Measured properties

composition & method & Sommerfeld coefficient [mJ/(mol K²)] \\
\hline
SrFe4As12 (Im-3, filled skutterudite) & experiment & 58 \\
Pd (data above 1 K) & experiment & 9.3 \\
NbB (traces of Nb3B2) & experiment & 1.4 \\
MgB2 (P6/mmm, AlB2 type) & experiment & 3 \\
YB6 (cubic, normal state, approximate) & experiment & 4 \\
Pu (Fm-3m, δ (fcc), extrapolated to pure δ-Pu from Al-stabilized δ-Pu) & experiment & 53 \\
CeAl3 (C/T at 0.35 K, 0.35 K) & experiment & 1800 \\
Nb & experiment & 7.3 \\
CeCu2Si2 & experiment & 800 \\
CeBe13 & experiment & 130 \\
LaRhSi3 (normal state) & experiment & 6 \\
Nb0.75Mo0.25 & experiment & 4.5 \\
Sb & experiment & 0.1 \\
Os (hcp) & experiment & 2.4 \\